DFT results

Compound & System & Theory & Remark & Result \\
\hline
glassy Al–N (50 at.% Al and 50 at.% N) & N$_{\mathrm{i}}$, mean over sites & HSE06 & this method missed its lab check in oxides; a learned potential made the glass; only 2 of 6 sites gave a value & vertical level above valence band (charge 0 to +1) 0.02 eV; vertical level below conduction band (charge 0 to +1) 3.44 eV \\
glassy Al–Si–O (25 at.% Al, 12.5 at.% Si and 62.5 at.% O) & C$_{\mathrm{Si}}$, mean over sites & HSE06 & this method missed its lab check; a learned potential made the glass; HSE06 spreads holes too much in silica; only 2 of 6 sites gave a value & vertical level above valence band (charge +1 to 0) 2.91 eV; vertical level below conduction band (charge +1 to 0) 2.82 eV \\
glassy Ta–O (28.6 at.% Ta and 71.4 at.% O) & Cd$_{\mathrm{Ta}}$, mean over sites & HSE06 & this method missed its lab check; a learned potential made the glass; only 2 of 6 sites gave a value & vertical level above valence band (charge -3 to -2) 0.44 eV; vertical level below conduction band (charge -3 to -2) 4.43 eV \\
glassy Zr–O (33.3 at.% Zr and 66.7 at.% O) & C$_{\mathrm{i}}$, mean over sites & HSE06 & this method missed its lab check; a learned potential made the glass & vertical level above valence band (charge -3 to -4) 4.72 eV; vertical level below conduction band (charge -3 to -4) 0.48 eV; vertical level above valence band (charge -4 to -3) 2.20 eV; vertical level below conduction band (charge -4 to -3) 3.01 eV \\
amorphous Al2O3 & Re on Al's site, mean over sites & HSE06 & this method missed its lab check; a learned potential made the glass & vertical level above valence band (charge +3 to +2) 2.17 eV; vertical level below conduction band (charge +3 to +2) 3.29 eV; vertical level above valence band (charge +2 to +1) 3.29 eV; vertical level below conduction band (charge +2 to +1) 2.17 eV; vertical level above valence band (charge +1 to +2) 0.32 eV; vertical level below conduction band (charge +1 to +2) 5.14 eV \\
glassy Hf–Si–O (16.7 at.% Hf, 16.7 at.% Si and 66.7 at.% O) & W$_{\mathrm{Hf}}$, mean over sites & HSE06 & this method missed its lab check; a learned potential made the glass & vertical level above valence band (charge +2 to +1) 3.97 eV; vertical level below conduction band (charge +2 to +1) 1.97 eV; vertical level above valence band (charge +1 to +2) 1.28 eV; vertical level below conduction band (charge +1 to +2) 4.66 eV; vertical level above valence band (charge +1 to 0) 4.91 eV; vertical level below conduction band (charge +1 to 0) 1.03 eV \\
glassy Y–O (40 at.% Y and 60 at.% O) & S$_{\mathrm{O}}$, mean over sites & HSE06 & this method missed its lab check; a learned potential made the glass; only 1 of 5 sites gave a value & vertical level above valence band (charge -1 to 0) 3.62 eV; vertical level below conduction band (charge -1 to 0) 1.53 eV \\
glassy Sc–O (40 at.% Sc and 60 at.% O) & H$_{\mathrm{i}}$, mean over sites & HSE06 & this method missed its lab check; a learned potential made the glass & vertical level above valence band (charge 0 to +1) 3.28 eV; vertical level below conduction band (charge 0 to +1) 2.13 eV; vertical level above valence band (charge -1 to 0) 0.25 eV; vertical level below conduction band (charge -1 to 0) 5.23 eV \\